{"formula": "Al₃CoLu₂", "sg": "No. 194", "xc": "DFT (r2SCAN)", "unit cell volume (12 atoms) [Å³]": 212.6, "volume per atom [Å³]": 17.72}
{"formula": "Al₅NP₄", "sg": "No. 44", "xc": "DFT (PBE)", "volume of the conventional unit cell (20 atoms) [Å³]": 367.1}
{"formula": "Nb2W", "sg": "C2/m", "xc": "DFT (PBEsol)", "unit cell volume [Å³]": 100.7, "number of formula units Z": 2, "volume per atom [Å³]": 16.79}
{"formula": "SnSi₃O₈", "sg": "No. 143", "xc": "MACE-MPA-0+D3(BJ) (machine-learned potential)", "unit-cell volume [Å³]": 210.0, "number of formula units Z": 1}
{"formula": "TiMoZrSe₃Te₃", "sg": "No. 8", "xc": "rev-vdW-DF2", "unit cell volume (18 atoms) [Å³]": 441.7, "volume per atom [Å³]": 24.54}
{"formula": "NaKO", "sg": "No. 129", "xc": "DFT (r2SCAN)", "conventional cell volume [Å³]": 96.72, "number of formula units Z": 2, "volume per atom [Å³]": 16.12}
{"formula": "Os₇Hf₄Sb₆", "sg": "No. 229", "xc": "DFT (PBE)", "conventional cell volume [Å³]": 629.7, "number of formula units Z": 2}
{"formula": "NiTi2Te4", "sg": "C2/m", "xc": "r2SCAN+rVV10", "cell volume V (14 atoms) [Å³]": 319.1, "volume per atom [Å³]": 22.79}
{"formula": "As₂Se₃", "sg": "No. 12", "xc": "PBE+D3(BJ)", "conventional cell volume (20 atoms) [Å³]": 458.1, "volume per atom [Å³]": 22.91}
{"formula": "Nb₂MgO₆", "sg": "No. 12", "xc": "hybrid DFT (HSE06)", "remark": "doubtful: the cells may differ in a second way, such as a distortion that only some of them made, so their differences needn't come from the stated change", "volume of the conventional unit cell [Å³]": 222.4, "number of formula units Z": 2}
{"formula": "InCoYLa", "sg": "No. 36", "xc": "DFT (PBEsol)", "unit cell volume (Z = 4) [Å³]": 387.4}
{"formula": "Hg₃NCl₃", "sg": "No. 6", "xc": "HISS+SOC", "unit-cell volume (Z = 1) [Å³]": 174.6}
{"formula": "Cu3Au-type Cu₃Pt", "xc": "PET-OMat-S (machine-learned potential)", "unit-cell volume (Z = 1) [Å³]": 51.35}
{"formula": "Au3Ag2In2", "sg": "P-1", "xc": "DFT (PBEsol)", "remark": "doubtful: it relaxed to a cell whose proportions differ from the given one's by over 8%", "cell volume V (Z = 1) [Å³]": 126.5}
{"formula": "Ru₂CoHf₃B₃", "sg": "No. 38", "xc": "DFT (PBEsol)", "cell volume V [Å³]": 221.3, "number of atoms in the cell": 18}
{"formula": "NbMgNa₃O₅", "sg": "No. 2", "xc": "DFT (r2SCAN)", "volume of the conventional unit cell (20 atoms) [Å³]": 226.6, "volume per atom [Å³]": 11.33}
{"formula": "Co5Si", "sg": "Amm2", "xc": "hybrid DFT (HSE06)", "remark": "doubtful: this method may have relaxed the cell to another structure than the given one", "unit-cell volume (12 atoms) [Å³]": 137.0}
{"formula": "Ga₂Ag₂TeSe₃", "sg": "No. 1", "xc": "DFT (r2SCAN)", "volume of the conventional unit cell [Å³]": 416.8, "number of formula units Z": 2, "volume per atom [Å³]": 26.05}
{"formula": "VTaO₅", "sg": "No. 62", "xc": "r2SCAN+U", "volume of the conventional unit cell (Z = 4) [Å³]": 460.6, "volume per atom [Å³]": 16.45}
{"formula": "Tm₂S₃", "sg": "No. 12", "xc": "DFT (r2SCAN)", "volume of the unit cell [Å³]": 488.8, "number of atoms in the cell": 20}
{"formula": "SnClF", "sg": "No. 62", "xc": "DFT (r2SCAN)", "volume of the unit cell [Å³]": 280.3, "number of formula units Z": 4, "volume per atom [Å³]": 23.36}
{"formula": "Ti₂Zr₂Hf₃N₇", "sg": "No. 12", "xc": "DFT (r2SCAN)", "volume of the conventional unit cell (Z = 2) [Å³]": 313.9, "volume per atom [Å³]": 11.21}
{"formula": "ordered Al₀.₅Ga₁.₅SiO₅", "sg": "No. 34", "xc": "DFT (r2SCAN)", "unit cell volume [Å³]": 364.9, "number of atoms in the cell": 32}
{"formula": "Hf₂BiNaO₆", "sg": "No. 123", "xc": "WC", "volume of the conventional unit cell [Å³]": 135.3, "number of formula units Z": 1, "volume per atom [Å³]": 13.53}
{"formula": "YBaS₂", "sg": "No. 166", "xc": "r2SCAN+rVV10", "volume of the conventional unit cell (hexagonal axes) [Å³]": 307.2, "number of formula units Z": 3}
{"formula": "Mo₃TeS₂Se₃", "sg": "No. 8", "xc": "r2SCAN+rVV10", "unit-cell volume [Å³]": 373.3, "number of atoms in the cell": 18}
{"formula": "Ti₂CAs", "sg": "No. 160", "xc": "DFT (PBEsol)", "unit cell volume (hexagonal axes) [Å³]": 155.1, "number of formula units Z": 3}
{"formula": "La2InBi4", "sg": "P-4m2", "xc": "r2SCAN+rVV10", "unit cell volume (7 atoms) [Å³]": 228.9}
{"formula": "NiCuAuZn", "sg": "F-43m", "xc": "DFT (r2SCAN)", "cell volume V (16 atoms) [Å³]": 211.2}
{"formula": "PbPd₆Te₂", "sg": "No. 107", "xc": "DFT (r2SCAN)", "unit cell volume [Å³]": 349.4, "number of atoms in the cell": 18, "volume per atom [Å³]": 19.41}
{"formula": "pyrochlore Hf₂La₂O₇", "sg": "No. 227", "xc": "rVV10", "unit cell volume (88 atoms) [Å³]": 1287}
{"formula": "Sc2MnSiN4", "sg": "P-6m2", "xc": "DFT (PBE)", "unit cell volume (8 atoms) [Å³]": 94.34}